Computed values

[r²SCAN+rVV10] Imma Ca3GeO(001) on P21/m HfSe3(001): ideal work of separation = 1.39 J/m², minimum distance across the interface d_min = 2.97 angstrom
[r²SCAN+rVV10] cubic BaS(100) covered by hexagonal Mo2GaC(10-10) (remark: this method failed a lab check: work of separation): ideal work of separation = 0.625 J/m²
[r²SCAN+rVV10] trigonal Si3N4(10-10) covered by hexagonal TaSi2(10-10) (remark: this method failed a lab check: work of separation): ideal work of separation = 2.54 J/m²
[r²SCAN+rVV10] anatase-structured TiO2(001)–Mo(110) interface (remark: this method failed a lab check: a work of adhesion's change between two substrates): ideal work of separation = 2.18 J/m², W_adh (upper limit 2 × metal surface energy) = 2.18 J/m², Young contact angle θY = 111 deg
[r²SCAN+rVV10] hexagonal MnBi(10-10) covered by cubic TmTl(110): ideal work of separation = 1.33 J/m², minimum distance across the interface d_min = 2.96 angstrom, work function difference (TmTl minus MnBi) = -0.557 eV
[r²SCAN+rVV10] orthorhombic Bi2Al4O9(010) covered by tetragonal MoB(001) (remark: this method failed a lab check: work of separation): ideal work of separation = 0.479 J/m²
[r²SCAN+rVV10] cubic ZnTe(110) covered by cubic Mg3P2(110): ideal work of separation = 1.23 J/m², minimum distance across the interface d_min = 2.33 angstrom, interfacial dipole energy = -0.63 eV
[r²SCAN+rVV10] La2SiO5(−101)–W(110) interface (remark: this method failed a lab check: a work of adhesion's change between two substrates): ideal work of separation = 1.31 J/m², W_adh (upper limit 2 × metal surface energy) = 1.31 J/m², Young contact angle θY = 132 deg
[r²SCAN+rVV10] cubic PbSe(110) covered by cubic AlSb(110): ideal work of separation = 1.10 J/m², minimum distance across the interface d_min = 2.44 angstrom
[r²SCAN+rVV10] Fm-3m NbC(100) on P6/mmm Li3N(11-20) (remark: this method failed a lab check: work of separation): ideal work of separation = 1.91 J/m²
[r²SCAN+rVV10] tungsten carbide-structured TaN(10−10)–W(110) interface: ideal work of separation = 3.62 J/m², W_adh (upper limit 2 × metal surface energy) = 3.62 J/m², Young contact angle θY = 94.3 deg, equilibrium interface separation deq = 1.82 angstrom
[r²SCAN+rVV10] corundum-structured Al2O3(0001)–TiN(001) interface (remark: this method failed a lab check: a work of adhesion's change between two substrates): ideal work of separation = 1.10 J/m², W_adh (upper limit 2 × metal surface energy) = 1.10 J/m², Young contact angle θY = 112 deg
[r²SCAN+rVV10] orthorhombic IrGe(001) covered by cubic YNi2(100): ideal work of separation = 3.41 J/m², minimum distance across the interface d_min = 2.24 angstrom, work function difference (YNi2 minus IrGe) = -1.89 eV
[r²SCAN+rVV10] P63/mmc Re(10-10) on I-4 Ni3P(100): ideal work of separation = 4.58 J/m², minimum distance across the interface d_min = 2.27 angstrom, work function difference (Re minus Ni3P) = 0.02 eV
[r²SCAN+rVV10] rhombohedral BaGeF6(11-20) covered by cubic LaMg(110) (remark: this method failed a lab check: work of separation): ideal work of separation = 0.45 J/m²
[r²SCAN+rVV10] tetragonal CaO2(001) covered by orthorhombic CaTiO3(010): ideal work of separation = 0.745 J/m², minimum distance across the interface d_min = 2.04 angstrom, interfacial dipole energy = 0.679 eV